RbCrP₂Se₇ [C2, no. 5]
functional: r2SCAN+rVV10
energy above hull: 0.0 meV/atom
cohesive energy: 3.31 eV/atom
density: 4.12 g/cm³

CaLaGa₃OS₆ [P2₁, no. 4]
functional: DFT-r2SCAN
energy above hull: 0.0 meV/atom
cohesive energy: 4.60 eV/atom
density: 3.76 g/cm³

KAmO₂(CO₃) [P6₃/mmc, no. 194]
functional: DFT-r2SCAN
energy above hull: 20 meV/atom
cohesive energy: 5.29 eV/atom
density: 5.57 g/cm³
formation energy with spin-orbit coupling: -2.208 eV/atom

CsTiSbO₄ [P2₁/m, no. 11]
functional: r2SCAN+rVV10
energy above hull: 56 meV/atom
cohesive energy: 5.21 eV/atom
density: 4.48 g/cm³
formation energy with spin-orbit coupling: -2.367 eV/atom

RbCaCeCl₆ [P-31c, no. 163]
functional: r2SCAN+U
energy above hull: 29 meV/atom
density: 2.51 g/cm³

C₁₄H₁₃N₅O₅ [P-1, no. 2]
functional: r2SCAN+rVV10
energy above hull: 346 meV/atom
cohesive energy: 4.94 eV/atom
density: 1.56 g/cm³

TlCdVO₄ [P2₁/m, no. 11]
functional: r2SCAN+rVV10
energy above hull: 80 meV/atom
cohesive energy: 4.71 eV/atom
density: 6.18 g/cm³
formation energy with spin-orbit coupling: -1.828 eV/atom

Hg3Ni3PdO8 [C2/m]
functional: r2SCAN+U
energy above hull: 49 meV/atom
density: 8.79 g/cm³
formation energy with spin-orbit coupling: -0.766 eV/atom

YCuOS [P4/nmm, no. 129]
functional: DFT-r2SCAN
energy above hull: 36 meV/atom
cohesive energy: 5.70 eV/atom
density: 5.50 g/cm³

Pb(HF)₂(AsF₆)₂ [P-1, no. 2]
functional: r2SCAN+rVV10
energy above hull: 15 meV/atom
cohesive energy: 3.63 eV/atom
density: 4.03 g/cm³
formation energy with spin-orbit coupling: -2.227 eV/atom

C₁₂H₃₀Cl₃CoN₆ [R-3, no. 148]
functional: r2SCAN+rVV10
energy above hull: 122 meV/atom
cohesive energy: 4.11 eV/atom
density: 1.61 g/cm³

SrZn2AsN [Cmcm]
functional: DFT-r2SCAN
energy above hull: 48 meV/atom
cohesive energy: 3.05 eV/atom
density: 5.82 g/cm³

YScO₂(O₂) [Cm, no. 8]
functional: DFT-r2SCAN
energy above hull: 76 meV/atom
cohesive energy: 6.40 eV/atom
density: 4.67 g/cm³

Pb8Cd(BO3)6 [R-3]
functional: DFT-r2SCAN
energy above hull: 1 meV/atom
cohesive energy: 5.30 eV/atom
density: 6.92 g/cm³
formation energy with spin-orbit coupling: -1.842 eV/atom
expt.: density = 7.159 g/cm³ (X-ray density)

NiGaAtO₆ [P-31c, no. 163]
functional: r2SCAN+U
energy above hull: 175 meV/atom
density: 7.11 g/cm³
formation energy with spin-orbit coupling: -0.829 eV/atom

ordered K₀.₅Na₀.₅CoBr₄ [P1, no. 1]
functional: r2SCAN+U+rVV10
energy above hull: 146 meV/atom
density: 3.71 g/cm³

Tl₂TiS₄ [Pbca, no. 61]
functional: r2SCAN+rVV10
energy above hull: 0.0 meV/atom
cohesive energy: 4.00 eV/atom
density: 5.82 g/cm³
formation energy with spin-orbit coupling: -0.827 eV/atom

Mg₂Al₂Se₃S₂ [P-3m1, no. 164]
functional: r2SCAN+rVV10
energy above hull: 1 meV/atom
cohesive energy: 4.14 eV/atom
density: 3.39 g/cm³

CeEuCuTeSe2 [Cmcm]
functional: r2SCAN+rVV10
energy above hull: 54 meV/atom
cohesive energy: 4.76 eV/atom
density: 6.44 g/cm³

Rb2UTe2Se [C2/m]
functional: r2SCAN+rVV10
energy above hull: 0.0 meV/atom
cohesive energy: 3.90 eV/atom
density: 5.50 g/cm³

Na₃TbTm₂Te₆ [C2/m, no. 12]
functional: r2SCAN+rVV10
remark: 4f levels left out
energy above hull: 1 meV/atom
density: 6.03 g/cm³
formation energy with spin-orbit coupling: -1.539 eV/atom

ZnCoPuO₆ [P-31c, no. 163]
functional: r2SCAN+U
energy above hull: 213 meV/atom
density: 7.82 g/cm³

PdAlPaO₆ [P312, no. 149]
functional: DFT-r2SCAN
energy above hull: 1 meV/atom
cohesive energy: 6.02 eV/atom
density: 7.40 g/cm³
formation energy with spin-orbit coupling: -2.580 eV/atom

Li₂O₂ [Cmce, no. 64]
functional: DFT-r2SCAN
energy above hull: 56 meV/atom
cohesive energy: 3.68 eV/atom
density: 2.23 g/cm³
expt.: Li2O2 (P63/mmc): density = 2.31 g/cm³

C7H2F4N2O [P21/c]
functional: r2SCAN+rVV10
energy above hull: 234 meV/atom
cohesive energy: 5.31 eV/atom
density: 2.00 g/cm³

PdInTaO₆ [P4₂nm, no. 102]
functional: DFT-r2SCAN
energy above hull: 87 meV/atom
cohesive energy: 5.34 eV/atom
density: 7.84 g/cm³
formation energy with spin-orbit coupling: -1.838 eV/atom

Eu₂Ta₂O₇Cl₂ [C2/m, no. 12]
functional: DFT-r2SCAN
energy above hull: 5 meV/atom
cohesive energy: 6.32 eV/atom
density: 7.49 g/cm³
formation energy with spin-orbit coupling: -3.041 eV/atom

C₂₂H₂₂Cl₂S₂ [P-1, no. 2]
functional: r2SCAN+rVV10
energy above hull: 108 meV/atom
cohesive energy: 4.87 eV/atom
density: 1.53 g/cm³

Cs₂NaMnF₆ [I4/mmm, no. 139]
functional: r2SCAN+U
energy above hull: 0.0 meV/atom
density: 4.57 g/cm³

Sr2BiGaTe5 [Cmc21]
functional: r2SCAN+rVV10
energy above hull: 14 meV/atom
cohesive energy: 3.52 eV/atom
density: 6.03 g/cm³
formation energy with spin-orbit coupling: -1.050 eV/atom

RbKSrH₄ [I4mm, no. 107]
functional: r2SCAN+rVV10
energy above hull: 78 meV/atom
cohesive energy: 2.25 eV/atom
density: 2.23 g/cm³

NaCaNbO₄ [Cmcm, no. 63]
functional: DFT-r2SCAN
energy above hull: 40 meV/atom
cohesive energy: 5.88 eV/atom
density: 3.47 g/cm³